First-principles data

| Formula | Space group | Case | Theory | Remark | Result |
|---|---|---|---|---|---|
| Y2NiRhAl4 | Amm2 | - | r²SCAN | - | intensity reflection coefficient at 450 nm 52 %; intensity reflection coefficient at 550 nm 52 %; intensity reflection coefficient at 633 nm 53 %; intensity reflection coefficient at 650 nm 54 % |
| NaCl-type scandium monoselenide | - | biaxially strained by +2% in the (001) plane, cell otherwise fixed | LAK | - | theoretical bandgap energy 0.00 eV |
| P213 RuGe(100) on R-3c AlF3(01-12) | - | - | r²SCAN+rVV10 with HSE06 band edges | - | valence-band offset (film minus the substrate) 8.78 eV; conduction-band offset (film minus the substrate) -1.42 eV |
| C12H17N3O7 | P-1, triclinic | - | HSE | - | theoretical minimum vertical gap between the valence and conduction bands 3.23 eV; bandgap calculated with spin–orbit coupling (SOC) 3.21 eV |
| GdSi2 on a ZnO(0001) substrate | - | - | r²SCAN with HSE06 band edges | this method failed its lab check; 4f levels left out | n-type SBH -0.98 eV; p-type SBH 3.48 eV |
| Ge2 Ta2 Ti1 | P4/mbm, tetragonal | - | r²SCAN | - | intensity reflection coefficient at 450 nm 45 %; intensity reflection coefficient at 550 nm 52 %; intensity reflection coefficient at 633 nm 56 %; intensity reflection coefficient at 650 nm 57 % |
| Ca1 Cu2 La2 O7 | I4/mmm, tetragonal | - | r²SCAN | With all its spins parallel, the crystal lies 59 meV per spin above this order in r2SCAN, which is far less than in the model. So its spins don't follow the model, and none of these values can be relied on | antiferromagnetic-to-paramagnetic transition temperature 481 K; T_MF 926 K; Θ_CW -873 K; magnon bandwidth W 569 meV; maximum spin-wave velocity 210 km/s |
| Cs1 I3 Yb1 | Pnma, orthorhombic | - | r²SCAN+rVV10 | - | bulk modulus 18.3 GPa |
| amorphous Zr86Ba14 oxide | - | - | r²SCAN+rVV10 | a learned potential made the glass | average Ba Born effective charge Z* 2.89 e; average O Born effective charge Z* -2.54 e; average Zr Born effective charge Z* 5.01 e |
| α-Co2Si(001) grown on orthorhombic Ca2Si(001) | - | - | r²SCAN+rVV10 | - | minimum interfacial distance 2.29 Å; potential step due to the interface dipole 2.20 eV |
| Ca1 Ge1 Ir1 Sn1 | Cmc21, orthorhombic | at 2 GPa | HISS | - | density of electronic states g(E) within roughly 0.2 eV on either side of the Fermi level 0.258 states/eV per atom |
| CaHf4Ir5 | P4/mmm | - | r²SCAN | - | real relative permittivity (n² − k²) at 633 nm -2.2; imaginary part of the dielectric function at 633 nm 11 |
| Nb2 Pt1 Ti1 | Ama2, orthorhombic | - | r²SCAN | - | Drude plasma energy ħΩ_p 3.28 eV; root mean square (RMS) electron velocity on the Fermi surface 3.45 ×10⁵ m/s; product of resistivity and mean free path 16.7 ×10⁻¹⁶ Ω m²; minimum plasma frequency 3.11 eV; plasma frequency along the direction where it is highest 3.39 eV; product of resistivity and electron mean free path along the most favourable axis 15.5 ×10⁻¹⁶ Ω m² |
| RbAg3ZrSe4 | P-43m | - | HSE | - | theoretical minimum vertical gap between the valence and conduction bands 2.85 eV; bandgap calculated with spin–orbit coupling (SOC) 2.09 eV |
| As1 Bi1 Hg4 K24 Te10 | R3m, rhombohedral | - | r²SCAN+rVV10 | - | bulk modulus B_0 16 GPa |
| C13H8N4O | P-1, triclinic | - | r²SCAN+rVV10 shifted to the HSE06 gap | - | photon energy hν at the 1 per micron onset of direct absorption 4.34 eV; theoretical optical absorption onset relative to E_g 0.11 eV; photon energy hν at the 10 per micron onset of direct absorption 4.61 eV; direct contribution to the absorption coefficient at 589 nm 0.00 per μm; ideal solar cell efficiency for a 0.5 μm thick absorber with direct absorption only 0.0 % |
| K1 P2 S7 V1 | C2, monoclinic | (001) facet, half a layer of K termination above S | r²SCAN | - | surface energy σ 0.11 J/m2 |
| MgCdSe2 | I-42d | - | HSE | - | hole conductivity effective mass (directional harmonic mean) 0.418 m_e |
| amorphous S70As30 | - | - | r²SCAN | a learned potential made the glass | total dielectric constant (electronic + ionic) 7.622 |
| Bi1 La1 O4 | C2/c, monoclinic | - | r²SCAN | - | conduction-band density-of-states effective mass 0.45 m_e; effective density of states in the conduction band at room temperature 7.6e+18 per cm³; energy separation to the next conduction band 1.05 eV; effective mass of a hole (m*_h) 3.7 m_e; hole density-of-states effective mass 5.9 m_e; valence-band effective DOS at room temperature 3.6e+20 per cm³ |
| Ag2 Ge2 S1 Sb2 Se5 | Pc, monoclinic | (010) facet | r²SCAN | - | surface energy σ 0.23 J/m2 |
| Cd1 Li2 O4 Si1 | Pmn21, orthorhombic | - | r²SCAN | - | formation energy per atom -2.39 eV per atom |
| ScZrZn4 | F-43m | - | r²SCAN | - | Drude plasma energy ħΩ_p 3.99 eV; root mean square (RMS) electron velocity on the Fermi surface 4.26 ×10⁵ m/s; product of resistivity and mean free path 14.7 ×10⁻¹⁶ Ω m²; current spin polarisation P -20 % |
| Cl4 O1 Rh4 S3 | P3m1, trigonal | - | r²SCAN+rVV10 | - | bulk modulus B_0 41 GPa |
| tetragonal FeGa3(101) grown on cubic BP(110) | - | - | r²SCAN+rVV10 | - | ideal work of separation 2.31 J/m2; minimum interfacial distance 2.12 Å; potential step due to the interface dipole -1.00 eV |
| Tl2PbZrSe4 | C2/c | - | r²SCAN+rVV10 | - | mean Bader atomic volume of thallium 30.0 Å³; mean Bader atomic volume of lead 25.1 Å³; mean Bader atomic volume of zirconium 13.9 Å³; mean Bader atomic volume of selenium 31.5 Å³ |
| Bi3 La2 Mg1 Rh4 | P-4m2, tetragonal | - | r²SCAN | - | L* 76; a* (CIELAB colour) 0.00; CIELAB yellow-blue coordinate b* 2; C* value in CIELAB color space 2 |
| C2 Cr1 V2 | I4/mmm, tetragonal | u: 6.0, j: 0.45, double counting: fixed, bands: pbesol, kelvin: 600 | PBEsol+DMFT at 600 K with U = 6 eV, J = 0.45 eV and a fixed double counting | - | magnetic-ion character at the poorer band edge in DMFT, set to 0 if gapless or if a wide band determines the gap 0.00 % |
| Co3 Fe1 La2 | Cmcm, orthorhombic | - | r²SCAN | - | electronic DOS at the Fermi energy 0.66 per eV per atom |
| Ag1 Cl6 Cr1 Mg1 | P-31c, trigonal | - | r²SCAN+U | - | theoretical bandgap energy 2.08 eV |
| L12 Mn3Sb | Pm-3m | - | G0W0@PBEsol | - | τ_e at 2 eV (G₀W₀, PBEsol starting point) 1.9 fs; electron λ_inel (2 eV, G₀W₀ on PBEsol) 0.6 nm; electron λ_inel (5 eV, G₀W₀ on PBEsol) 0.8 nm; τ_h at 2 eV (G₀W₀, PBEsol starting point) 2.8 fs; hole inelastic mean free path at 2 eV (G0W0 on top of PBEsol) 0.5 nm; majority-to-minority electron IMFP ratio λ↑/λ↓ at 2 eV from G₀W₀ with a PBEsol starting point 1.83 |
| SeS3 | P1 | - | HSE06+D3(BJ) | doubtful: it includes the strain energy of another functional's geometry | ΔH_mix from the C2/c end members Se and S 20.39 meV atom⁻¹ |